{"compound": "V₃Cr₂Al₂", "space_group": "R-3m", "method": "DFT-PBEsol", "volume of the conventional unit cell (hexagonal axes, 21 atoms) [Å³]": 272.7}
{"compound": "CsZnI₃", "space_group": "C2/m", "method": "hybrid DFT (HSE06)", "volume of the conventional unit cell [Å³]": 947.3, "number of atoms in the cell": 20}
{"compound": "RbRhF₄", "space_group": "I4/mcm", "method": "DFT (r2SCAN)", "volume of the conventional unit cell [Å³]": 372.2, "number of formula units Z": 4}
{"compound": "AlB2-type YB₂", "space_group": "P6/mmm", "method": "SevenNet-0 (machine-learned potential)", "volume of the conventional unit cell (Z = 1) [Å³]": 36.55}
{"compound": "BaTeH₆", "space_group": "C2", "method": "DFT (r2SCAN)", "volume of the conventional unit cell (16 atoms) [Å³]": 230.0, "volume per atom [Å³]": 14.37}
{"compound": "Ta₂Co₂GaSb", "space_group": "I-42d", "method": "DFT (r2SCAN)", "volume of the conventional unit cell [Å³]": 390.7, "number of formula units Z": 4}
{"compound": "Cu₂CoAl", "space_group": "P-3m1", "method": "EAM (force field)", "volume of the conventional unit cell [Å³]": 50.43, "number of formula units Z": 1}
{"compound": "BaAg₂P₂", "space_group": "I4/mmm", "method": "PET-OMAD-S (machine-learned potential)", "volume of the conventional unit cell (Z = 2) [Å³]": 204.5}
{"compound": "SiC", "space_group": "P-6m2", "method": "PET-OMAD-S (machine-learned potential)", "volume of the conventional unit cell (Z = 4) [Å³]": 85.05, "volume per atom [Å³]": 10.63}
{"compound": "FeCr2Se4", "space_group": "C2/m", "method": "MACE-MPA-0 (machine-learned potential)", "volume of the conventional unit cell [Å³]": 268.3, "number of atoms in the cell": 14, "volume per atom [Å³]": 19.17}
{"compound": "Zn3Al3Si2TaO14", "space_group": "P321", "method": "DFT-PBEsol", "volume of the conventional unit cell (23 atoms) [Å³]": 243.5}
{"compound": "TaVC₂", "space_group": "P6₃/mmc", "method": "DFT (r2SCAN)", "volume of the conventional unit cell [Å³]": 80.08, "number of atoms in the cell": 8}
{"compound": "ZrTi2Mo3N6", "space_group": "P3m1", "method": "SevenNet-l3i5 (machine-learned potential)", "volume of the conventional unit cell (12 atoms) [Å³]": 125.6, "volume per atom [Å³]": 10.47}
{"compound": "Fr₂K₂OCl₂", "space_group": "I4/mmm", "method": "DFT-PBEsol", "volume of the conventional unit cell [Å³]": 466.2, "number of formula units Z": 2}
{"compound": "NbTiS3Te", "space_group": "P3m1", "method": "DFT (LDA)", "volume of the conventional unit cell (6 atoms) [Å³]": 117.9}
{"compound": "Ba2Pt4Ga3Al", "space_group": "P-4m2", "method": "DFT (r2SCAN)", "volume of the conventional unit cell [Å³]": 210.1, "number of formula units Z": 1}
{"compound": "Ti₂In", "space_group": "I4/mmm", "method": "DFT-PBEsol", "volume of the conventional unit cell (6 atoms) [Å³]": 108.4}
{"compound": "Tl₂InGaTe₄", "space_group": "I-42m", "method": "r²SCAN+rVV10", "volume of the conventional unit cell [Å³]": 508.2, "number of formula units Z": 2}
{"compound": "ThNi₂", "space_group": "Cmmm", "method": "DFT-PBE", "volume of the conventional unit cell [Å³]": 110.6, "number of atoms in the cell": 6}
{"compound": "RhIrCu₆", "space_group": "P4/mmm", "method": "DFT (r2SCAN)", "volume of the conventional unit cell (Z = 1) [Å³]": 97.45, "volume per atom [Å³]": 12.18}
{"compound": "Sb2S2Te", "space_group": "C2/m", "method": "HSE06+D3(BJ)", "volume of the conventional unit cell [Å³]": 253.3, "number of atoms in the cell": 10, "volume per atom [Å³]": 25.33}
{"compound": "PbSn₂O₆", "space_group": "P4₂/mnm", "method": "DFT (r2SCAN)", "volume of the conventional unit cell [Å³]": 229.3, "number of atoms in the cell": 18}
{"compound": "hexagonal perovskite Ba₅Ta₄O₁₅", "method": "hybrid DFT (HSE06)", "volume of the conventional unit cell [Å³]": 344.4, "number of formula units Z": 1, "volume per atom [Å³]": 14.35}
{"compound": "BeCd₃Te₃Se", "space_group": "R3m", "method": "r²SCAN+D3(BJ)", "volume of the conventional unit cell (hexagonal axes, 24 atoms) [Å³]": 705.6, "volume per atom [Å³]": 29.40}
{"compound": "Mg11Ga18S36", "space_group": "P1", "method": "hybrid DFT (HSE06)", "volume of the conventional unit cell [Å³]": 1535, "number of atoms in the cell": 65}
{"compound": "KBaMnFe3O7", "space_group": "P63", "method": "r²SCAN+U", "volume of the conventional unit cell [Å³]": 335.9, "number of formula units Z": 2}
{"compound": "Ca₃Pb", "space_group": "Pm-3m", "method": "DFT-PBEsol", "volume of the conventional unit cell [Å³]": 124.6, "number of atoms in the cell": 4}
{"compound": "SrAlNbO₅", "space_group": "C2/c", "method": "DFT (r2SCAN)", "volume of the conventional unit cell [Å³]": 425.0, "number of formula units Z": 4}
{"compound": "CdSiAs₂", "space_group": "R3m", "method": "DFT-PBEsol", "volume of the conventional unit cell (hexagonal axes, 12 atoms) [Å³]": 295.0, "volume per atom [Å³]": 24.59}
{"compound": "Pb3Hg2Te5", "space_group": "C2/m", "method": "MACE-MPA-0 (machine-learned potential)", "volume of the conventional unit cell [Å³]": 664.4, "number of atoms in the cell": 20}
{"compound": "YSc₂N₃", "space_group": "Cmcm", "method": "DFT-PBE", "volume of the conventional unit cell [Å³]": 303.5, "number of atoms in the cell": 24, "volume per atom [Å³]": 12.65}
{"compound": "HfZr3N4", "space_group": "P-6m2", "method": "PET-OMat-S (machine-learned potential)", "volume of the conventional unit cell [Å³]": 96.35, "number of formula units Z": 1, "volume per atom [Å³]": 12.04}